Simulation summary

We ran optPBE-vdW on cubic Al1 Ir1 Mn1 Ta1 (No. 216) (-0.75% uniaxial strain along [111]) and found that its lowest optical phonon at the zone centre (negative if imaginary) is 162.7 cm⁻¹. When In2Ga2Sb3As (R3m) is calculated with PET-OMAD-S (machine-learned potential), the lowest optical phonon at the zone centre (negative if imaginary) is 29.35 cm⁻¹. We ran MACE-MPA-0 (machine-learned potential) on hexagonal N1 S1 Zr2 (No. 194) and found that its lowest optical phonon at the zone centre (negative if imaginary) is 87.15 cm⁻¹. We ran HSE06 on delafossite CuInO2 (R-3m) (+2.4% shear strain between [11-20] and [1-100]) and found that its lowest optical phonon at the zone centre (negative if imaginary) is 125.5 cm⁻¹.